{"compound": "K₃Ag₃Bi₂", "space_group": "P6̄m2", "method": "PBE", "cell volume V (Z = 1) [Å³]": 265.1}
{"compound": "polar orthorhombic hafnium dioxide", "space_group": "Pca2₁", "method": "r²SCAN", "conventional cell volume (Z = 4) [Å³]": 133.5}
{"compound": "CoCuInBi", "space_group": "Pmn21", "method": "LDA", "volume of the unit cell (8 atoms) [Å³]": 135.4}
{"compound": "MoFe₂Si", "space_group": "I4/mmm", "method": "MACE-MPA-0 (machine-learned potential)", "unit cell volume (Z = 2) [Å³]": 94.37, "volume per atom [Å³]": 11.80}
{"compound": "Ag2MgGeSe2Te2", "space_group": "P1", "method": "PET-MAD-S 1.6 (machine-learned potential)", "cell volume [Å³]": 466.3, "number of formula units Z": 2}
{"compound": "LuTaS₄", "space_group": "P2/c", "method": "r²SCAN", "conventional cell volume [Å³]": 254.5, "number of atoms in the cell": 12, "volume per atom [Å³]": 21.21}
{"compound": "ScCu2InO4", "space_group": "C2/m", "method": "LDA", "volume of the conventional unit cell (Z = 2) [Å³]": 206.0}
{"compound": "MoReS₄", "space_group": "P3̄m1", "method": "PBE+D3(BJ)", "volume of the unit cell [Å³]": 203.6, "number of formula units Z": 2}
{"compound": "1T-palladium diselenide", "method": "vdW-DF-C09", "unit cell volume [Å³]": 59.65, "number of formula units Z": 1}
{"compound": "IrRu", "space_group": "P3̄m1", "method": "PBEsol", "unit-cell volume [Å³]": 109.7, "number of atoms in the cell": 8, "volume per atom [Å³]": 13.71}
{"compound": "CoNiGe₂", "space_group": "Pmc2₁", "method": "HSE06", "volume of the conventional unit cell [Å³]": 103.3, "number of formula units Z": 2}
{"compound": "CuNi₄Se₅", "space_group": "I4/mmm", "method": "r2SCAN+rVV10", "unit-cell volume (20 atoms) [Å³]": 348.2}
{"compound": "Hf2Ta2C3", "space_group": "R3m", "method": "PET-OMAD-S (machine-learned potential)", "unit cell volume (hexagonal axes) [Å³]": 272.1, "number of atoms in the cell": 21, "volume per atom [Å³]": 12.96}
{"compound": "ZrSn₃Se₈", "space_group": "R3̄m", "method": "rVV10", "volume of the unit cell (hexagonal axes) [Å³]": 977.8, "number of atoms in the cell": 36}
{"compound": "TiAuZnGa", "space_group": "Pmmm", "method": "SG4", "unit cell volume [Å³]": 61.37, "number of atoms in the cell": 4, "volume per atom [Å³]": 15.34}
{"compound": "VGeSi", "space_group": "F222", "method": "PET-OMat-S (machine-learned potential)", "unit cell volume [Å³]": 331.5, "number of atoms in the cell": 24}
{"compound": "InScAl₂O₆", "space_group": "Cm", "method": "LDA", "unit cell volume (Z = 2) [Å³]": 208.3, "volume per atom [Å³]": 10.41}
{"compound": "body-centered cubic silver(I) phosphate", "method": "r²SCAN", "unit-cell volume [Å³]": 217.8, "number of atoms in the cell": 16, "volume per atom [Å³]": 13.61}
{"compound": "YScAlN₃", "space_group": "P3m1", "method": "LDA", "cell volume V [Å³]": 66.03, "number of atoms in the cell": 6, "volume per atom [Å³]": 11.00}
{"compound": "Zn₂SeS", "space_group": "Cm", "method": "r2SCAN+D3(BJ)", "unit cell volume [Å³]": 498.6, "number of formula units Z": 6}
{"compound": "Sm₃Ru₄Ge₁₃", "space_group": "Pm3̄n", "method": "r²SCAN", "unit cell volume [Å³]": 740.8, "number of atoms in the cell": 40, "volume per atom [Å³]": 18.52}
{"compound": "Ti3Al", "space_group": "I4/mmm", "method": "LDA", "unit-cell volume (8 atoms) [Å³]": 125.0, "volume per atom [Å³]": 15.62}
{"compound": "SrNb₂O₅", "space_group": "Cmmm", "method": "HISS", "cell volume V (16 atoms) [Å³]": 194.2, "volume per atom [Å³]": 12.14}
{"compound": "AgPdMoCl₆", "space_group": "C2/m", "method": "r2SCAN+U+rVV10", "unit cell volume (Z = 4) [Å³]": 839.2, "volume per atom [Å³]": 23.31}